Calculated properties

monoclinic P1 Sc2 Se1 [#12]; DFT-HSE06; unit cell volume (Z = 2): 154.0 Å³; volume per atom: 19.25 Å³
rhombohedral ordered Mg₀.₅Cd₀.₅O [#166]; PET-OMAD-S (machine-learned potential); unit cell volume (hexagonal axes): 134.0 Å³; number of atoms in the cell: 12
Cu3O4 [Cmmm]; r2SCAN+rVV10; volume of the unit cell (14 atoms): 158.2 Å³
HfZrSn2O8 [Pmm2]; MACE-MPA-0 (machine-learned potential); volume of the unit cell: 254.4 Å³; number of formula units Z: 1
La2MoO6 [I41/acd]; r2SCAN+U; unit-cell volume (72 atoms): 1081 Å³
tetragonal Al1 W1 [#129]; DFT (LDA); conventional cell volume (4 atoms): 59.55 Å³; volume per atom: 14.89 Å³
orthorhombic H1 Li1 Te1 [#26]; MACE-MPA-0 (machine-learned potential); unit cell volume (12 atoms): 277.2 Å³
rhombohedral Ir1 Ni3 Y2 [#166]; DFT-r2SCAN; unit cell volume (hexagonal axes): 283.7 Å³; number of formula units Z: 3
monoclinic Ca1 Co1 Cu1 F7 [#15]; DFT-HSE06; unit cell volume: 543.6 Å³; number of formula units Z: 4
rhombohedral Fe1 La2 Mg1 Se6 [#148]; DFT-HSE06 (remark: doubtful); unit cell volume (hexagonal axes): 700.2 Å³; number of atoms in the cell: 30; volume per atom: 23.34 Å³
rhombohedral Ge1 Mg1 O3 [#155]; SevenNet-l3i5 (machine-learned potential); unit-cell volume (hexagonal axes, 30 atoms): 301.1 Å³
orthorhombic Lu2 Ni1 Zn1 [#38]; HISS; conventional cell volume: 164.4 Å³; number of atoms in the cell: 8
SrCuAs [P-6m2]; PET-MAD-S 1.6 (machine-learned potential); unit-cell volume: 67.50 Å³; number of atoms in the cell: 3
SnSi [F-43m]; DFT-PBEsol; unit cell volume: 215.6 Å³; number of atoms in the cell: 8
NbPt3 [Pm-3m]; DFT-PBEsol; unit cell volume (4 atoms): 61.68 Å³; volume per atom: 15.42 Å³
cubic O8 W2 Zr1 [#198]; revTPSS; conventional cell volume: 794.6 Å³; number of formula units Z: 4
monoclinic Ge1 Na2 S3 Se1 Zn1 [#8]; PET-OMAD-S (machine-learned potential); unit cell volume: 349.8 Å³; number of formula units Z: 2
trigonal Cd5 S4 Se2 Sn1 [#164]; PET-OMAD-S (machine-learned potential); unit-cell volume: 254.3 Å³; number of formula units Z: 1; volume per atom: 21.20 Å³
rhombohedral Rh3 S8 [#148]; DFT-PBEsol; cell volume (hexagonal axes, Z = 3): 530.7 Å³
hexagonal Hg1 Se1 [#194]; DFT-r2SCAN; unit cell volume (4 atoms): 117.2 Å³; volume per atom: 29.29 Å³
tetragonal B1 Ca1 Pt3 [#99]; AM05; unit-cell volume (Z = 1): 76.77 Å³
cubic Ba1 Ca1 Nb1 O6 Sc1 [#216]; MACE-MPA-0 (machine-learned potential); unit cell volume (Z = 4): 554.8 Å³
orthorhombic Al2 B1 Ga1 P4 [#38]; DFT-r2SCAN; volume of the unit cell: 290.8 Å³; number of formula units Z: 2; volume per atom: 18.17 Å³
rhombohedral Ag1 P1 Si1 [#160]; SOGGA; unit cell volume (hexagonal axes, Z = 3): 178.1 Å³